DFT results

## CsAlTe$_{2}$ [I-42d]
HSE06 results
cell volume: 645.4 Å³
number of atoms in the cell: 16

## CoGeAs [P2$_{1}$/c]
r2SCAN results
unit cell volume: 181.0 Å³
number of atoms in the cell: 12

## SbS [P-3m1]
vdW-DF-C09 results
unit-cell volume: 299.4 Å³
number of formula units Z: 6

## rhodium
PBE results
unit cell volume: 56.29 Å³
number of atoms in the cell: 4

## MnNb$_{3}$Se$_{6}$ [P6$_{3}$22]
r2SCAN results
conventional cell volume: 420.8 Å³
number of formula units Z: 2

## NbSiC2 [P3m1]
PBE results
conventional cell volume (4 atoms): 49.77 Å³

## Au4Ag5In3 [P3m1]
vdW-DF-cx results
unit-cell volume (12 atoms): 221.1 Å³

## scandium oxide [R-3c]
PET-OMat-S+D3(BJ) (machine-learned potential) results
cell volume V (hexagonal axes): 351.5 Å³
number of atoms in the cell: 30

## SnGe$_{3}$S$_{4}$ [Cm]
LDA results
unit cell volume: 322.8 Å³
number of formula units Z: 2

## CaCoGeO$_{4}$ [Pnma]
PBE+U results
unit cell volume: 371.3 Å³
number of formula units Z: 4

## ScMg3 [P63/mmc]
AM05 results
cell volume V: 180.2 Å³
number of atoms in the cell: 8
volume per atom: 22.53 Å³

## BaScCo$_{3}$ [P3m1]
r2SCAN results
unit cell volume: 866.6 Å³
number of formula units Z: 7

## Sc$_{2}$InGaN$_{4}$ [C2]
LDA results
unit cell volume: 349.2 Å³
number of atoms in the cell: 32

## Bi12Ta3WO28 [P1]
r2SCAN results
volume of the conventional unit cell (44 atoms): 658.7 Å³
volume per atom: 14.97 Å³

## RhCuAl$_{2}$ [P4/mmm]
HSE06 results
cell volume V (4 atoms): 52.67 Å³

## Zn$_{2}$NCl [Pna2$_{1}$]
r2SCAN results
volume of the unit cell: 269.8 Å³
number of formula units Z: 4